- tetragonal TiCs3OF5 in #107: DFT-HSE06 theoretical band gap Eg 6.16 eV